DFT results

Compound & Symmetry & Case & Theory & Result \\
\hline
Cr2FeC (chromium iron carbide) & Pnma & - & r2SCAN meta-GGA & energy above hull (E_hull) 131 meV per atom; crystal binding energy relative to isolated atoms 4.68 eV atom⁻¹; DOS at E_F 0.57 per eV per atom; band-structure Sommerfeld coefficient γ_band 5.40 mJ/(mol K²); ρ_calc 7.07 g cm⁻³ \\
Co2Ag3Cu3 & Amm2 & +1.5% shear strain between [010] and [001] & PBEsol+DMFT & electronic heat capacity coefficient 112.88 mJ/(mol K²) \\
CsTmCoS3 (cesium thulium cobalt sulfide) & Cmcm & - & r²SCAN+rVV10 & C_V,m at 50 K 48.6 J/(mol K); C_V,m at 100 K 90.0 J/(mol K); C_V,m at 200 K 127.2 J/(mol K); C_V,m at 298 K 138.6 J/(mol K); C_V,m at 600 K 147.0 J/(mol K); C_V,m at 1000 K 148.8 J/(mol K) \\
Ni-Pt-Cu compound Ni3Pt4Cu & P4/mmm & +1% uniaxial strain along [001] & PBEsol+DMFT & electronic heat capacity coefficient 53.304 mJ/(mol K²) \\